1. cubic InP (space group F-43m, cubic): HSE06 + spin-orbit coupling undoped Seebeck coefficient with scattering by density of states (900 K) -759 μV/K
2. half-Heusler SnIrNb: HSE06 + spin-orbit coupling undoped Seebeck coefficient with scattering by density of states (900 K) -684 μV/K